First-principles data

InAl7Hg2Sb8Te2 [Pm]
functional: DFT-r2SCAN
unit cell volume: 621.9 Å³
number of formula units Z: 1
volume per atom: 31.10 Å³

NbPt4 [I4/m]
functional: DFT-HSE06
conventional cell volume: 154.5 Å³
number of formula units Z: 2
volume per atom: 15.45 Å³

CsTiO6Cl [P312]
functional: DFT-r2SCAN
unit-cell volume: 138.9 Å³
number of formula units Z: 1

CdZn3Te4 [P-4m2]
functional: Stillinger-Weber (force field)
cell volume V: 237.7 Å³
number of formula units Z: 1
volume per atom: 29.71 Å³

GeSiO4 [P-3m1]
functional: DFT-PBEsol
conventional cell volume: 226.8 Å³
number of atoms in the cell: 12

ZnCa4O5 [I4]
functional: DFT-HSE06
volume of the conventional unit cell: 262.8 Å³
number of formula units Z: 2
volume per atom: 13.14 Å³

Ga4Rh4Zr3HfMg4 [P-43m]
functional: PET-OMat-S (machine-learned potential)
unit cell volume: 276.0 Å³
number of atoms in the cell: 16

Ga2BaTe4 [Cccm]
functional: r2SCAN+rVV10
unit cell volume (Z = 4): 977.8 Å³